compound; space group; case; theory; remark; result
BaV₈O₁₆ (barium vanadium oxide); No. 2; -; r2SCAN meta-GGA; -; "magnetisation 0.41 T; spin polarisation at Fermi level 100 %"
Ba2SeH2; I4/mmm; -1.6% uniaxial strain along [100]; DFT (PBEsol); -; "energy relative to the unstrained cell 1.424 meV/atom; uniaxial stress, positive in tension -1.157 GPa"
SrMg2As2; P-3m1; -; r²SCAN+rVV10 and r²SCAN; -; "strongest infrared line 252 cm-1; strongest infrared line's intensity 894 km/mol; total infrared intensity 1561 km/mol; highest polar longitudinal frequency 304 cm-1"
Nb-Au-Sn compound Nb₂AuSn; No. 123; -; r2SCAN meta-GGA; -; "permittivity at 633 nm (ε1) -1.1; permittivity at 633 nm (ε2) 18"
InSe₃ (indium selenide); No. 1; O_Se defect, 1a site (0.56, 0.9, 0.86), most favorable growth conditions for the defect; r²SCAN+rVV10 with HSE06 band edges; further charges may be stable; formation energy with Fermi level in mid gap 1.03 eV
LaIn₂Ge₂ (lanthanum indium germanide); No. 164; -; DFT (PBEsol); -; "lowest optical phonon at the zone centre (negative if imaginary) 69.22 cm⁻¹; resistivity from phonons at 300 K (in the basal plane) 42.10 μΩ cm; resistivity from phonons at 300 K (along c) 224.2 μΩ cm; electron-phonon coupling constant λ 0.621; electrons' mean free path at 300 K 4.359 nm"
Ga₆PAs₂Sb₃; No. 8; neutral Vac_Ga defect (next to 2 As and 2 Sb), 36-site supercell; HSE06 hybrid DFT; doubtful; "net spin moment of the cell 0.249 μB; largest spin moment on one atom 0.025 μB"
VFe₄Ge (vanadium iron germanide); No. 12; -; r2SCAN meta-GGA; -; states at the Fermi level 0.62 per eV per atom
Sr₄SbNTe; No. 63; holes; HSE06 + SOC; -; "highest power factor over relaxation time (300 K) 4.8 ×10¹⁰ W/(m K² s); highest power factor over relaxation time (600 K) 16 ×10¹⁰ W/(m K² s); highest power factor over relaxation time (900 K) 30 ×10¹⁰ W/(m K² s)"
In0.125Ga0.875As0.125Sb0.875/In0.0625Al0.9375As on In0.55Ga0.45As(001); -; -; HSE06 + SOC; -; "electron barrier from the first layer into the second -0.0688 eV; hole barrier from the first layer into the second 1.20 eV; calculated first layer's gap 0.518 eV; calculated second layer's gap 1.65 eV"
C₁₀H₁₀N₈; No. 14; -; r²SCAN+rVV10; -; bulk modulus 17 GPa
Cs2RuO2Cl4; I4/mmm; -; r2SCAN meta-GGA; doubtful: two programs disagree under PBEsol; lowest optical phonon at the zone centre (negative if imaginary) -116.8 cm⁻¹